Simulation summary

When Na<sub>2</sub>SrP<sub>4</sub>O<sub>12</sub> in P4/nbm, no. 125 (at a temperature of 600 K) is calculated with DFT-r2SCAN, the median free path (heat carriers) is 2.8 nm, the median speed (heat carriers) is 2.6 km/s and the median lifetime (heat carriers) is 1.2 ps.
We ran DFT-r2SCAN on PrPS in Pnma, no. 62 (at a temperature of 600 K) and found that its median free path (heat carriers) is 19 nm, its median speed (heat carriers) is 2.6 km/s and its median lifetime (heat carriers) is 6.6 ps.
When Zn<sub>2</sub>InSbO<sub>6</sub> in R3, no. 146 (at a temperature of 600 K) is calculated with DFT-r2SCAN, the median free path (heat carriers) is 17 nm, the median speed (heat carriers) is 3.0 km/s and the median lifetime (heat carriers) is 4.9 ps.
We ran DFT-r2SCAN on LuCuS<sub>2</sub> in P3m1, no. 156 (at a temperature of 300 K) and found that its median free path (heat carriers) is 74 nm, its median speed (heat carriers) is 2.2 km/s and its median lifetime (heat carriers) is 28 ps.
When Cu<sub>2</sub>ZnGeTeS<sub>3</sub> in Cm, no. 8 (at a temperature of 300 K) is calculated with DFT-r2SCAN, the median free path (heat carriers) is 130 nm, the median speed (heat carriers) is 2.5 km/s and the median lifetime (heat carriers) is 48 ps.
When Ca<sub>6</sub>Sn<sub>2</sub>NH in Fm-3m, no. 225 (at a temperature of 300 K) is calculated with DFT-r2SCAN, the median free path (heat carriers) is 29 nm, the median speed (heat carriers) is 2.6 km/s and the median lifetime (heat carriers) is 11 ps.
We ran r²SCAN+rVV10 on Ag<sub>3</sub>NbSe<sub>4</sub> in P-43m, no. 215 (at a temperature of 300 K) and found that its median free path (heat carriers) is 44 nm, its median speed (heat carriers) is 1.2 km/s and its median lifetime (heat carriers) is 28 ps.
When Sr<sub>7</sub>Mn<sub>4</sub>O<sub>15</sub> in P2<sub>1</sub>/c, no. 14 (at a temperature of 300 K) is calculated with r²SCAN+U, the median free path (heat carriers) is 17 nm, the median speed (heat carriers) is 2.9 km/s and the median lifetime (heat carriers) is 5.5 ps.
We ran DFT-r2SCAN on YCuZnP2 in P3m1 (at 600 K) and found that its median free path (heat carriers) is 17 nm, its median speed (heat carriers) is 2.8 km/s and its median lifetime (heat carriers) is 5.7 ps.
When Y2CBr2 in R-3m (at 600 K) is calculated with r²SCAN+rVV10, the median free path (heat carriers) is 17 nm, the median speed (heat carriers) is 2.6 km/s and the median lifetime (heat carriers) is 5.4 ps.
When tetragonal TlSe (at a temperature of 300 K) is calculated with r²SCAN+rVV10, the median free path (heat carriers) is 3.6 nm, the median speed (heat carriers) is 1.2 km/s and the median lifetime (heat carriers) is 3.1 ps.
When wurtzite AlN in P63mc (at 300 K) is calculated with DFT-r2SCAN, the median free path (heat carriers) is 270 nm, the median speed (heat carriers) is 6.1 km/s and the median lifetime (heat carriers) is 38 ps.
We ran DFT-r2SCAN on AgGaSeS in I212121 (at 300 K) and found that its median free path (heat carriers) is 3.2 nm, its median speed (heat carriers) is 1.4 km/s and its median lifetime (heat carriers) is 2.0 ps.
We ran DFT-r2SCAN on ScRhF<sub>6</sub> in R-3, no. 148 (at a temperature of 300 K) and found that its median free path (heat carriers) is 23 nm, its median speed (heat carriers) is 3.1 km/s and its median lifetime (heat carriers) is 6.7 ps.
When HfTiN<sub>2</sub> in P4/mmm, no. 123 (at a temperature of 300 K) is calculated with DFT-r2SCAN, the median free path (heat carriers) is 87 nm, the median speed (heat carriers) is 2.9 km/s and the median lifetime (heat carriers) is 35 ps.
We ran DFT-r2SCAN on MnSc<sub>2</sub>Se<sub>4</sub> in Fd-3m, no. 227 (at a temperature of 600 K) and found that its median free path (heat carriers) is 46 nm, its median speed (heat carriers) is 2.2 km/s and its median lifetime (heat carriers) is 17 ps.
When tetragonal Cs4 Se5 U1 in I4 (T = 300 K) is calculated with r²SCAN+rVV10, the median free path (heat carriers) is 9.5 nm, the median speed (heat carriers) is 1.0 km/s and the median lifetime (heat carriers) is 7.9 ps.
We ran r²SCAN+U on CaNiPt<sub>3</sub>O<sub>8</sub> in R-3m, no. 166 (at a temperature of 600 K) and found that its median free path (heat carriers) is 45 nm, its median speed (heat carriers) is 3.3 km/s and its median lifetime (heat carriers) is 12 ps.
We ran DFT-r2SCAN on RbBS<sub>3</sub> in P2<sub>1</sub>/c, no. 14 (at a temperature of 300 K) and found that its median free path (heat carriers) is 4.8 nm, its median speed (heat carriers) is 1.8 km/s and its median lifetime (heat carriers) is 2.8 ps.
When Ba<sub>2</sub>Ni<sub>3</sub>O<sub>8</sub> in C2/m, no. 12 (at a temperature of 600 K) is calculated with r²SCAN+U, the median free path (heat carriers) is 18 nm, the median speed (heat carriers) is 2.8 km/s and the median lifetime (heat carriers) is 6.3 ps.
We ran DFT-r2SCAN on Y<sub>6</sub>WO<sub>12</sub> in R-3, no. 148 (at a temperature of 600 K) and found that its median free path (heat carriers) is 18 nm, its median speed (heat carriers) is 3.2 km/s and its median lifetime (heat carriers) is 4.6 ps.
When BaDy<sub>2</sub>O<sub>4</sub> in Pnma, no. 62 (at a temperature of 300 K) is calculated with DFT-r2SCAN, the median free path (heat carriers) is 38 nm, the median speed (heat carriers) is 2.5 km/s and the median lifetime (heat carriers) is 14 ps.
We ran DFT-r2SCAN on antifluorite Be<sub>2</sub>C (at a temperature of 600 K) and found that its median free path (heat carriers) is 16 nm, its median speed (heat carriers) is 7.9 km/s and its median lifetime (heat carriers) is 1.9 ps.
When Mg<sub>3</sub>Si<sub>4</sub>O<sub>10</sub>(OH)<sub>2</sub> in P-1, no. 2 (at a temperature of 300 K) is calculated with r²SCAN+rVV10, the median free path (heat carriers) is 26 nm and the median speed (heat carriers) is 4.4 km/s.